Calculated properties

Task: estimate the HSE06 result for AgZn3GaS5 (C2221).
Answer: magnetization M 0.00 Bohr magnetons per atom

Task: estimate the r²SCAN+U result for CaCu3O4 (Pm-3n).
Answer: magnetization M 0.00 Bohr magnetons per atom

Q: What does r²SCAN+rVV10 give for Pb3CuO4 (Cmcm)?
A: The magnetization M is 0.00 Bohr magnetons per atom.

Task: estimate the r2SCAN result for SrFe2C2 (I4/mmm).
Answer: magnetization M 0.00 Bohr magnetons per atom

Task: estimate the r2SCAN result for Ca2PI (R-3m).
Answer: magnetization M 0.00 Bohr magnetons per atom

Task: estimate the mBEEF result for CsVSe2 (C2/c) (moments aligned ferromagnetically).
Answer: magnetization M 0.50 Bohr magnetons per atom

Task: estimate the r²SCAN+U result for Na2FeReO6 (R-3).
Answer: magnetization M 0.00 Bohr magnetons per atom

Q: What does r2SCAN give for TlV5Se8 (Cm)?
A: The magnetization M is 0.71 Bohr magnetons per atom.

Task: estimate the r2SCAN result for Na3Cr3TiSe8 (R-3m).
Answer: magnetization M 0.60 Bohr magnetons per atom

Q: What does r²SCAN+U give for Cu6MgOF11 (P1)?
A: The magnetization M is 0.16 Bohr magnetons per atom.

Task: estimate the r2SCAN result for Co2CrGa Heusler alloy.
Answer: magnetization M 0.78 Bohr magnetons per atom
When Co2CrGa (Fm-3m) is measured, the saturation moment per atom is 0.752 μB (spontaneous moment from magnetization).

Q: What does r2SCAN give for Nb2WMo2 (Cmcm)?
A: The magnetization M is 0.00 Bohr magnetons per atom.

Q: What does r2SCAN give for CaFeCuAs2 (I-4m2)?
A: The magnetization M is 0.00 Bohr magnetons per atom.

Q: What does r2SCAN give for ZrNbRh6 (Fm-3m)?
A: The magnetization M is 0.00 Bohr magnetons per atom.

Task: estimate the r2SCAN result for niobium dioxide (NbO2) (P-1).
Answer: magnetization M 0.00 Bohr magnetons per atom

Q: What does r²SCAN+U give for K2VH2F8 (P21/c)?
A: The magnetization M is 0.08 Bohr magnetons per atom.

Task: estimate the r2SCAN result for LuBi2ScO8 (C2/c).
Answer: magnetization M 0.00 Bohr magnetons per atom

Q: What does PBEsol give for UCoGa5 (P4/mmm)?
A: The magnetization M is 0.00 Bohr magnetons per atom.

Q: What does r2SCAN give for calcio-olivine (dicalcium silicate)?
A: The magnetization M is 0.00 Bohr magnetons per atom.

Q: What does r²SCAN+U give for Na2Co(SeO4)2 (P-1)?
A: The magnetization M is 0.00 Bohr magnetons per atom.

Q: What does r²SCAN+rVV10 give for La3SiSb (Cmmm)?
A: The magnetization M is 0.00 Bohr magnetons per atom.

Q: What does r²SCAN+U give for quicklime (CaO)?
A: The magnetization M is 0.00 Bohr magnetons per atom.

Q: What does r2SCAN give for CuPdO3 (Cmmm)?
A: The magnetization M is 0.00 Bohr magnetons per atom.

Task: estimate the r²SCAN+U+rVV10 result for CsSrMn2Br8 (P-3).
Answer: magnetization M 0.75 Bohr magnetons per atom

Task: estimate the r2SCAN result for ABW-type CsFeSiO4.
Answer: magnetization M 0.00 Bohr magnetons per atom

Task: estimate the r²SCAN+rVV10 result for AgIn3Sb2Te2 (P-4m2).
Answer: magnetization M 0.00 Bohr magnetons per atom

Q: What does HSE06+D3 give for Tl2MnTe2 (R-3m) (remark: the magnetic order is undecided)?
A: The magnetization M is 0.00 Bohr magnetons per atom.

Task: estimate the r2SCAN result for La6PtAu2N (P21/c).
Answer: magnetization M 0.04 Bohr magnetons per atom

Q: What does r²SCAN+rVV10 give for CsI7 (Cmcm)?
A: The magnetization M is 0.00 Bohr magnetons per atom.

Task: estimate the r²SCAN+U result for Mn2CrWO6 (P1) (remark: the magnetic order is undecided).
Answer: magnetization M 0.60 Bohr magnetons per atom

Q: What does r2SCAN give for MgHgZn2Se4 (I-42m)?
A: The magnetization M is 0.00 Bohr magnetons per atom.

Task: estimate the r²SCAN+rVV10 result for antiperovskite manganese copper nitride (remark: not the ground state).
Answer: magnetization M 2.13 Bohr magnetons per atom